Computed values

1. glassy Ge–As–Te (18 at.% Ge, 42 at.% As and 40 at.% Te): r²SCAN+rVV10 (remark: a learned potential made the glass; this method failed its lab check; its conductivities tend to be low) Allen-Feldman thermal conductivity at 300 K 0.136 W/m-K, coefficient of thermal diffusivity at 300 K 0.105 mm²/s
2. AuSn3Te2 (gold tin telluride) in I4/mmm, no. 139: r²SCAN+rVV10 formation enthalpy -0.16 eV atom⁻¹
3. CaCu2Te2 in P-3m1: GGA-PBEsol (remark: doubtful) mean electronic dielectric constant ε_∞ 11.38, isotropically averaged refractive index n(λ → ∞) 3.373
4. stannite Cu2ZnGeTe4: r²SCAN+rVV10 formation enthalpy -0.20 eV atom⁻¹
5. W3Te2Se4 in P-6m2, no. 187, point defect Te_Se, at (0, 0, 0.41), Wyckoff 2g, synthesis conditions most conducive to this defect: r²SCAN+rVV10 with HSE06 band edges defect formation energy at the valence band maximum (q = 0) 0.02 eV, defect formation energy at the valence band maximum (q = -1) 1.38 eV
6. LiBa2NS in P4/mmm, no. 123: r²SCAN+D3(BJ) formation enthalpy -1.29 eV atom⁻¹
7. Hf3Cd2B4 in P-3m1: r2SCAN meta-GGA mass density 10.80 g/cm³, energy relative to competing phases 11 meV atom⁻¹, cohesive energy of the solid 5.83 eV atom⁻¹, electronic density of states at the Fermi level N(E_F) 0.22 per eV per atom
8. Zn5SeTe4 in I-4, no. 82: rSCAN computed smallest direct gap 1.771 eV
9. KTlAgF6 (potassium thallium silver fluoride) in C2, no. 5: r2SCAN meta-GGA distance between the nearest thallium and fluorine atoms 2.11 Å, distance between the nearest silver and fluorine atoms 2.12 Å, distance between the nearest potassium and fluorine atoms 2.63 Å
10. rock-salt MgSe in Fm-3m, (100) surface, ending in MgSe over MgSe: r2SCAN meta-GGA surface energy 0.40 J/m^2
11. In4GaB2P7 in Imm2, no. 44, ε_biax = +1% in the (010) plane: r2SCAN meta-GGA maximum first-shell B–neighbour separation r_max 2.228 Å, strain component in the direction normal to (010) -0.534 %
12. Li2AgReCl8 (lithium silver rhenium chloride) in P2/m, no. 10: r²SCAN+rVV10 hole effective mass along the b axis 0.90 m0, effective hole mass parallel to a 1.9 m0, out-of-plane hole effective mass (⊥ ab) 16 m0
13. NbTe2Br2 in P-1, no. 2, ε_biax = +3% in the (001) plane: HSE06+D3(BJ) computed E_gap 1.12 eV
14. ErBiI6 in C2: r²SCAN+rVV10 (remark: 4f levels left out) convex hull distance ΔE_hull 3 meV atom⁻¹, mass density 5.56 g/cm³, formation energy E_f calculated with spin–orbit coupling (SOC) -1.008 eV atom⁻¹
15. Zn2C (zinc carbide) in P-3m1, no. 164: GGA-PBEsol formation enthalpy 0.95 eV atom⁻¹
16. RbAuThTe3 (rubidium gold thorium telluride) in Cmcm, no. 63: r²SCAN+rVV10 convex hull distance ΔE_hull 0.0 meV atom⁻¹, cohesive energy of the solid 4.24 eV atom⁻¹, mass density 7.23 g/cm³, formation energy E_f calculated with spin–orbit coupling (SOC) -1.153 eV atom⁻¹